CsRbAuH3 (P63/mmc) / r2SCAN / nearest-neighbour Au–H distance: 1.72 Å / nearest-neighbour Rb–H distance: 2.85 Å / nearest-neighbour Cs–H distance: 3.38 Å
Ni2Th3B2C3 (I4/mmm) / r2SCAN / nearest-neighbour B–C distance: 1.54 Å / nearest-neighbour Ni–B distance: 2.13 Å / nearest-neighbour Th–C distance: 2.55 Å
RuSc3 (Immm) / r2SCAN / nearest-neighbour Sc–Ru distance: 2.62 Å
NbSc3 (I4/mmm) / r2SCAN / nearest-neighbour Sc–Nb distance: 3.15 Å / Sc–Sc nearest-neighbor distance: 3.15 Å